Computed values

Calculations on C₃H₇N₉O (#14) with r2SCAN+rVV10 yield an E_f of -0.07 eV/atom.
Calculations on NbV2Si (P42/mmc) with DFT-r2SCAN yield an E_f of -0.40 eV/atom.
With DFT-r2SCAN, we obtain for AlGaIn₆N₆As₂ (#8) an E_f of -0.18 eV/atom.
Calculations on malayaite (CaSnSiO₅) with BLYP yield an E_f of -2.53 eV/atom.
With DFT-r2SCAN, we obtain for Y3PdGa5 (P-62m) an E_f of -0.83 eV/atom.
Calculations on rhombohedral double perovskite La₂MnNiO₆ with DFT-r2SCAN yield an E_f of -2.89 eV/atom.
Calculations on NaTlZnI₄ (#11) with r2SCAN+rVV10 yield an E_f of -0.90 eV/atom.
With DFT-HSE06, we obtain for BaAgO₂ (#123) an E_f of -1.36 eV/atom.
With mBEEF, we obtain for BeInAlS₄ (#82) an E_f of -1.04 eV/atom.
With DFT-PBEsol, we obtain for W₃ZrTi₂N₆ (#123) an E_f of -0.94 eV/atom.
Calculations on Zn₂MoO₄(SeO₃) (#4) with DFT-HSE06 yield an E_f of -1.51 eV/atom.
Calculations on Cd₂Cu₄S₃Se₃ (#156) with DFT-r2SCAN yield an E_f of -0.33 eV/atom.
With optB88-vdW, we obtain for MgCd₂Hg₂Se₅ (#160) (remark: doubtful: it includes the strain energy of another functional's geometry) an E_f of -0.62 eV/atom.
Calculations on PrCdAsO (#129) with DFT-r2SCAN yield an E_f of -1.90 eV/atom.
With DFT-PBEsol, we obtain for Ti₂Co₃NiSi₃Ge (#1) an E_f of -0.61 eV/atom.
Calculations on ZrH₂Te (#160) with DFT-r2SCAN yield an E_f of -0.68 eV/atom.
Calculations on YCo₂Mg₃ (#191) with MACE-MPA-0 (machine-learned potential) yield an E_f of 0.12 eV/atom.
With r2SCAN+rVV10, we obtain for C₅HBrClN₃S (#14) an E_f of 0.14 eV/atom.
With DFT-r2SCAN, we obtain for YRh2As2 (P4/nmm) an E_f of -0.97 eV/atom.
Calculations on LiMgCdAlTe4 (I-4) with r2SCAN+rVV10 yield an E_f of -0.79 eV/atom.
Calculations on HfZr2Ni4Sb4 (P-42m) with DFT-r2SCAN yield an E_f of -0.69 eV/atom.
With DFT-r2SCAN, we obtain for ZrMnFe (#38) an E_f of -0.14 eV/atom.
Calculations on Pd₆AuAl (#123) with DFT-r2SCAN yield an E_f of -0.36 eV/atom.
Calculations on CaSn₂Se₃ (#71) with DFT-r2SCAN yield an E_f of -1.02 eV/atom.
With MACE-MPA-0 (machine-learned potential), we obtain for Cu₅Sn (#155) an E_f of 0.02 eV/atom.
Calculations on KTaF₆ (#225) with DFT-PBEsol yield an E_f of -3.27 eV/atom.
With rSCAN, we obtain for In₄GaAs₄Sb (#160) (remark: doubtful: it includes the strain energy of another functional's geometry) an E_f of -0.35 eV/atom.
Calculations on Sr₅CaGeO₈ (#71) with SevenNet-0+D3(BJ) (machine-learned potential) yield an E_f of -2.69 eV/atom.
With DFT-PBEsol, we obtain for Tl₂HgSnS₄ (#5) an E_f of -0.32 eV/atom.
Calculations on monoclinic NaSbS₂ with r2SCAN, corrected for spin-orbit coupling yield an E_f of -0.80 eV/atom.
Calculations on LaZnSiSb (#4) with r2SCAN+rVV10 yield an E_f of -0.65 eV/atom.
Calculations on V₂CN (#187) with DFT-HSE06 yield an E_f of -0.78 eV/atom.